{"compound": "tantalum niobium carbide (TaNbC₂)", "space_group": "P4/mmm", "method": "DFT (PBEsol)", "enthalpy of formation [eV/atom]": -0.66}
{"compound": "K2CaZnF6", "space_group": "Fm-3m", "method": "DFT (r2SCAN)", "enthalpy of formation [eV/atom]": -3.27}
{"compound": "PbSO4", "space_group": "Cmcm", "lab value": "PbSO4 (anglesite, Pnma): formation enthalpy = -923.1 kJ/mol (298.15 K)", "method": "DFT (PBE)", "enthalpy of formation [eV/atom]": -1.44}
{"compound": "lithium lutetium telluride (LiLuTe₂)", "space_group": "P4̄2₁m", "method": "r2SCAN+rVV10", "enthalpy of formation [eV/atom]": -1.41}
{"compound": "LiBa4B3N6", "space_group": "Im-3m", "method": "DFT (r2SCAN)", "enthalpy of formation [eV/atom]": -1.17}
{"compound": "Pt-Cu-Al compound PtCu₄Al₂", "space_group": "C2/m", "method": "DFT (r2SCAN)", "enthalpy of formation [eV/atom]": -0.41}
{"compound": "TiNbAl2", "space_group": "P4/mmm", "method": "DFT (r2SCAN)", "enthalpy of formation [eV/atom]": -0.43}
{"compound": "calcium chloride (CaCl₂)", "space_group": "Fm3̄m", "lab value": "CaCl2 (deformed rutile, Pnnm): formation enthalpy = -796 kJ/mol (298 K)", "method": "DFT (PBEsol)", "enthalpy of formation [eV/atom]": -2.44}